According to r²SCAN, ZrCu2As2 (P-3m1) has an Im ε_inter at ħω = 3 eV of 17 and an Im ε_inter at ħω = 5 eV of 8.8.
At the HSE level, a neutral Cu antisite on the Al site (CuAl) (site 1 of 6) in Al6CuNi3Ru2 (P4mm, No. 99) (48-site supercell, all Δμ = 0 relative to the elemental phases) (remark: doubtful: it includes the strain energy of another functional's geometry) shows an energy of formation of 3.11 eV.